DFT results

[r²SCAN+U] Ni₆BaKCs₄O₁₂ (P-1, #2): cell volume (Z = 2) = 826.6 Å³
[DFT-PBEsol] NbHfCGe (P-3m1, #164): unit cell volume = 118.4 Å³, number of formula units Z = 2
[Stillinger-Weber (force field)] CdTe (P6422): cell volume = 192.4 Å³, number of formula units Z = 3
[DFT-r2SCAN] Ti₂PbBaO₆ (I4mm, #107): volume of the unit cell = 260.6 Å³, number of atoms in the cell = 20
[r²SCAN+rVV10] rhombohedral nickel subselenide (R32, #155): unit cell volume (hexagonal axes) = 219.9 Å³, number of formula units Z = 3, volume per atom = 14.66 Å³
[DFT-r2SCAN] NbN (niobium(III) nitride) (I4₁md, #109): unit cell volume (8 atoms) = 86.95 Å³
[DFT-r2SCAN] BiTi (P6₃/mmc, #194): unit cell volume (Z = 2) = 95.47 Å³
[DFT-HSE06] CaLa2ZrO6 (R-3): unit cell volume (hexagonal axes) = 447.1 Å³, number of formula units Z = 3